Computed values

Task: estimate the r2SCAN result for Ca3Si2O7 (P2_1/c).
Answer: rms displacement at 298 K (Ca, a) 0.087 Å, rms displacement at 298 K (Ca, b) 0.088 Å, rms displacement at 298 K (Ca, c) 0.080 Å, rms displacement at 298 K (Si, a) 0.068 Å, rms displacement at 298 K (Si, b) 0.069 Å and rms displacement at 298 K (Si, c) 0.072 Å

Task: estimate the r2SCAN result for GdFe4B (P6/mmm).
Answer: rms displacement at 298 K (Gd, c) 0.072 Å, rms displacement at 298 K (Gd, perpendicular to c) 0.069 Å, rms displacement at 298 K (Fe, c) 0.064 Å, rms displacement at 298 K (Fe, perpendicular to c) 0.066 Å, rms displacement at 298 K (B, c) 0.069 Å and rms displacement at 298 K (B, perpendicular to c) 0.078 Å

Task: estimate the r2SCAN result for Zn2GaPN4 (I-4).
Answer: rms displacement at 298 K (N, c) 0.063 Å and rms displacement at 298 K (N, perpendicular to c) 0.061 Å

Task: estimate the r²SCAN+rVV10 result for Ag2S (P2_12_12).
Answer: rms displacement at 298 K (Ag, a) 0.138 Å, rms displacement at 298 K (Ag, b) 0.128 Å, rms displacement at 298 K (Ag, c) 0.178 Å, rms displacement at 298 K (S, a) 0.135 Å, rms displacement at 298 K (S, b) 0.126 Å and rms displacement at 298 K (S, c) 0.116 Å

Task: estimate the r2SCAN result for E-phase NiTiSi.
Answer: rms displacement at 298 K (Si, a) 0.062 Å, rms displacement at 298 K (Si, b) 0.060 Å and rms displacement at 298 K (Si, c) 0.066 Å

Q: What does r²SCAN+U give for Ru4FeSr10O20 (I4/m)?
A: The rms displacement at 298 K (Sr, c) is 0.067 Å, the rms displacement at 298 K (Sr, perpendicular to c) is 0.087 Å, the rms displacement at 298 K (Fe, c) is 0.071 Å, the rms displacement at 298 K (Fe, perpendicular to c) is 0.059 Å, the rms displacement at 298 K (Ru, c) is 0.059 Å and the rms displacement at 298 K (Ru, perpendicular to c) is 0.050 Å.

Q: What does r²SCAN+U give for La2ZnFeO6 (R-3)?
A: The rms displacement at 298 K (La, c) is 0.085 Å, the rms displacement at 298 K (La, perpendicular to c) is 0.081 Å, the rms displacement at 298 K (Zn, c) is 0.069 Å, the rms displacement at 298 K (Zn, perpendicular to c) is 0.068 Å, the rms displacement at 298 K (Fe, c) is 0.063 Å and the rms displacement at 298 K (Fe, perpendicular to c) is 0.063 Å.

Task: estimate the r2SCAN result for PdLaAs (P6_3/mmc).
Answer: rms displacement at 298 K (La, c) 0.083 Å, rms displacement at 298 K (La, perpendicular to c) 0.089 Å, rms displacement at 298 K (Pd, c) 0.117 Å, rms displacement at 298 K (Pd, perpendicular to c) 0.091 Å, rms displacement at 298 K (As, c) 0.119 Å and rms displacement at 298 K (As, perpendicular to c) 0.080 Å